Simulation summary

When O on the F site (OF) in beta-aluminium trifluoride (4c site at fractional coordinates (0, 0.03, 0.25), growth optimized for forming this defect) is calculated with r²SCAN with HSE06 band edges, the E_form (E_F at midgap) is 1.85 eV.

When a native S interstitial (S_i) in wurtzite cadmium monosulfide (space group #186) (in the growth limit that most favours this defect) is calculated with r²SCAN+rVV10 with HSE06 band edges, the E_form (E_F at midgap) is 1.47 eV.

We ran r²SCAN with HSE06 band edges on Mg on the La site (MgLa) in lanthanum carbonate fluoride (space group #189) (in the growth limit that most favours this defect) (remark: further charges may be stable; The perfect crystal gains by a distortion that a defect or a carrier set off in another calculation, so it is probably unstable at 0 K, and these numbers are for the undistorted form) and found that its E_form (E_F at midgap) is 0.48 eV.

When N on the As site (NAs) in Sr2Zn2As3 (space group #12) (4i site at (0.11, 0, 0.96), under the growth conditions most favorable for the defect) is calculated with r²SCAN with HSE06 band edges, the E_form (E_F at midgap) is 2.62 eV.

When a Ga antisite on the Al site (GaAl) in ordered AgGa0.5Al0.5Se2 (space group #82) (in the growth limit that most favours this defect) is calculated with r²SCAN+rVV10 with HSE06 band edges, the E_form (E_F at midgap) is 0.01 eV.

When P on the As site (PAs) in Sr3SnAs4 (space group #62) (4c site at fractional coordinates (0.18, 0.25, 0.79), growth optimized for forming this defect) is calculated with r²SCAN+rVV10 with HSE06 band edges, the E_form (E_F at midgap) is 0.03 eV.

When a vacant Mg site (VMg) in ordered Mg0.2Zn0.8S (space group #156) (1a (0, 0, 0), allowed μ_i giving the lowest defect ΔH_f) is calculated with r²SCAN with HSE06 band edges, the E_form (E_F at midgap) is 1.19 eV.

When I on Se's site in Ga7Se10 (space group R32) (site 9d at 0.59 0 0, in the growth that favours it most) is calculated with r²SCAN+rVV10 with HSE06 band edges (remark: further charges may be stable), the E_form (E_F at midgap) is 1.08 eV.

When a vacant O site (VO) in Bi7Ta3O18 (space group #1) (1a (0.32, 0.47, 0.93), allowed μ_i giving the lowest defect ΔH_f) is calculated with r²SCAN with HSE06 band edges (remark: further charges may be stable), the E_form (E_F at midgap) is 0.21 eV.

When a Cd antisite on the Hg site (CdHg) in HgCd2Te3 (space group #36) (in the growth limit that most favours this defect) is calculated with r²SCAN+rVV10 with HSE06 band edges, the E_form (E_F at midgap) is -0.03 eV.

When La on the Ca site (LaCa) in CaAg2O4 (space group #88) (atomic chemical potentials pinned by the products of host decomposition) is calculated with r²SCAN with HSE06 band edges (remark: further charges may be stable), the E_form (E_F at midgap) is -0.89 eV.

When Si on the Ga site (SiGa) in calcium gallium sulfide (space group #70) (lattice site 32h, frac. coords 0.12 0.26 0.75, in the growth limit where the defect forms most readily) is calculated with r²SCAN with HSE06 band edges, the E_form (E_F at midgap) is 0.29 eV.

When In on Cd's site in HgCd2Se3 (space group Cc) (site 4a at 0.5 0.08 0.5, in the growth that favours it most) is calculated with r²SCAN+rVV10 with HSE06 band edges, the E_form (E_F at midgap) is -0.48 eV.

We ran r²SCAN with HSE06 band edges on a vacant O site (VO) in Ba3P6O6N8 (space group #147) (atomic chemical potentials pinned by the products of host decomposition) (remark: further charges may be stable) and found that its E_form (E_F at midgap) is 1.03 eV.

We ran r²SCAN with HSE06 band edges on a vacant N site (VN) in SrCaNF (space group #160) (in the growth limit that most favours this defect) (remark: further charges may be stable) and found that its E_form (E_F at midgap) is 0.80 eV.

When N on the S site (NS) in As2SeS2 (space group #14) (at (0.37, 0.63, 0.38), Wyckoff 4e, for the growth condition that minimizes the defect's E_f) is calculated with r²SCAN+rVV10 with HSE06 band edges (remark: further charges may be stable), the E_form (E_F at midgap) is 2.70 eV.